Simulation summary

r2SCAN+U and HSE06 gives the silver zinc nickel fluoride AgZnNi2F8 (space group No. 12) a highest polar longitudinal frequency of 566 cm-1.

DFT-r2SCAN predicts that the (131) surface of NdNiSi2 (space group Cmcm) (no spin) has a surface energy of 1.40 J/m2.

DFT-r2SCAN gives CaSb2S3O (space group Cm) a density of 3.720 g/cm³, a mean distance to the nearest neighbour of 2.325 Å, a lattice constant a of 12.34 Å, a lattice constant b of 3.848 Å, a lattice constant c of 8.573 Å and a β of the conventional cell of 119.7 °.

DFT-r2SCAN gives the tungsten iron boride W2FeB2 (space group No. 71) a formation energy of -0.36 eV/atom.

DFT-r2SCAN predicts that CuGa3P2Se2 (space group No. 115) has a strongest Raman line of 252 cm-1, a strongest Raman line percent of area of 37, a strongest Raman line efficiency of 4000 ×10⁻⁹ per cm per sr, a total Raman efficiency of 11000 ×10⁻⁹ per cm per sr and a mean electronic permittivity of 9.42.

r2SCAN with HSE06 band edges gives the N_Zn defect in strontium zinc nitride Sr2ZnN2 (space group No. 139) (under the most favorable growth conditions for the defect) (remark: further charges may be stable) a formation energy with Fermi level in mid gap of 1.69 eV.

DFT-r2SCAN predicts that Pt3Ag intermetallic (space group No. 123) has a net magnetic moment of 0.00 μB/atom.

DFT-HSE06 gives the (001) surface of Mg2B24C (space group P-4n2) (ending in Mg over 2 B, from the bulk band edges) a surface electron affinity of 2.21 eV.

DFT-HSE06 gives stannite Cu2ZnGeS4 (space group I-42m) a lattice thermal conductivity along a at 300 K by the Boltzmann equation in HSE06 of 8.34 W/(m K), a lattice thermal conductivity along b at 300 K by the Boltzmann equation in HSE06 of 8.34 W/(m K), a lattice thermal conductivity along c at 300 K by the Boltzmann equation in HSE06 of 7.38 W/(m K), a free path beyond which half of the heat is carried at 300 K by the Boltzmann equation in HSE06 of 150.4 nm, a mean lattice thermal conductivity with one isotope of each element at 300 K by the Boltzmann equation in HSE06 of 8.10 W/(m K) and a share of the heat-carrying phonons' scattering that is by four-phonon collisions at 300 K by the Boltzmann equation in HSE06 of 14.9 %.

DFT-PBEsol gives HgGa4P4Te (space group R3m) (-3.6% biaxial strain in the (0001) plane, other dimensions held) a density of states within about 0.2 eV of the Fermi level of 0.140 states/eV per atom, an energy relative to the unstrained cell of 31.19 meV/atom and a mean in-plane stress, positive in tension of -6.589 GPa.

r2SCAN+rVV10 predicts that Y2TeS (space group No. 160) has a nearest neighbours (Y–S) of 2.71 Å and a nearest neighbours (Y–Te) of 3.10 Å.

r2SCAN+U+rVV10 gives CrBrCl2 (space group No. 12) a volume of 23.7 Å³/atom.

r2SCAN+rVV10 predicts that the orthorhombic TiGe2(010)/rhombohedral KLaS2(0001) interface (remark: this method failed a lab check: work of separation) has a work of separation of 0.29 J/m².

DFT-HSE06 gives CdPbSSe (space group No. 160) (same cell size and shape as MgPbSSe) a computed band gap of 1.08 eV.

r2SCAN+rVV10 gives Ca5Se4S (space group No. 71) a rms displacement along one axis at 298 K (Ca) of 0.093 Å, a rms displacement along one axis at 298 K (Se) of 0.087 Å and a rms displacement along one axis at 298 K (S) of 0.090 Å.

DFT-r2SCAN gives the nickel bismuth sulfide Ni3Bi2S2 (space group No. 166) a plasma frequency of 4.78 eV, a rms Fermi velocity of 6.17 ×10⁵ m/s, a resistivity times mean free path of 14.0 ×10⁻¹⁶ Ω m², a lowest plasma frequency of 4.69 eV, a highest plasma frequency of 4.96 eV and a resistivity times mean free path along best axis of 13.0 ×10⁻¹⁶ Ω m².

LAK predicts that a neutral Sb vacancy in Rb3K2AgSb2 (space group R-3m) (32-atom cell) has a net spin moment of the cell of 1 μB and a largest spin moment on one atom of 0.013 μB.

DFT-PBEsol gives Hf substituting for Bi in tetragonal zircon BiVO4 (space group I41/amd) (1 in 6) a net spin moment of the cell of 1 μB and a largest spin moment on one atom of 0.160 μB.

DFT-HSE06 gives InSb (indium(III) antimonide) (space group No. 63) (biaxially strained by +3.6% in the (010) plane, cell otherwise fixed) a computed band gap of 0.00 eV. In the lab, unstrained InSb (zincblende, F-43m) shows a band gap of 0.18 eV (298 K).

PBEsol+D3 predicts that α-magnesium dichloride (+5.4% [1-100]/[11-20] shear strain) has a lowest optical phonon at the zone centre (negative if imaginary) of 158.2 cm⁻¹.

DFT-r2SCAN predicts that Mg2TiIr3 intermetallic (space group No. 65) has an interband ε2 (3 eV) of 19 and an interband ε2 (5 eV) of 9.8.

r2SCAN with HSE06 band edges gives the V_Ca defect in Ca4MgSi2N6 (space group No. 70) (16g (0.12, 0.12, 0.47), in the defect's most favourable growth limit) (remark: further charges may be stable) a formation energy with Fermi level in mid gap of 1.85 eV.

WC predicts that a freestanding sheet of Ge2SSe has a computed band gap of 1.02 eV.

DFT-PBEsol gives La2Co2SiGeP2 (space group No. 11) (↑↓↑↓ spin stacking of (010) planes) a volume of 18.6 Å³/atom.

DFT-r2SCAN gives the yttrium zinc sulfide Y4ZnS2 (space group No. 63) a nearest neighbours (Y–S) of 2.71 Å and a nearest neighbours (Y–Zn) of 2.95 Å.

rSCAN predicts that the potassium vanadium chloride KVCl6 (space group No. 216) (remark: doubtful) has a hole mass (harmonic mean over directions) of 1.959 m_e.

DFT-r2SCAN predicts that the lanthanum scandium oxide La3Sc5O12 (space group No. 230) (for T = 300 K) has a frequency below which heat is carried in 100 nm grains (50%) of 50 cm-1 and a frequency below which heat is carried in 100 nm grains (90%) of 207 cm-1.

r2SCAN + spin-orbit coupling gives the potassium gold sulfide KAuS2 (space group No. 127) a r2SCAN gap with the coupling of 1.23 eV.

r2SCAN+rVV10 with HSE06 band edges predicts that the As_Si defect in SiSe2 (silicon diselenide) (space group No. 122) (remark: further charges may be stable) has a unpaired electrons (charge +1) of 0.00, a unpaired electrons (charge 0) of 1, a unpaired electrons (charge -1) of 0.00 and a unpaired electrons (charge -3) of 0.00.

DFT-HSE06 gives the (10-12) facet of mercury cadmium telluride HgCdTe2 (space group No. 156) (terminated by half a layer of Cd, with Te beneath, from the bulk band edges) a surface ionization energy of 5.70 eV.

DFT-r2SCAN gives YbPtGa (space group Pnma) an electrons per atom (filled shells, Yb 5d) of 1.9, a band centre from the Fermi level (filled shells, Yb 5d) of -3.59 eV, an electrons per atom (filled shells, Yb 4f) of 13.7, a band centre from the Fermi level (filled shells, Yb 4f) of -0.35 eV, an electrons per atom (filled shells, Pt 5d) of 9.0 and a band centre from the Fermi level (filled shells, Pt 5d) of -3.60 eV.

DFT-r2SCAN gives Cu5O4(AsO4)2 (space group P-1) an energy above hull of 68 meV/atom, a cohesive energy of 3.96 eV/atom and a density of 4.98 g/cm³.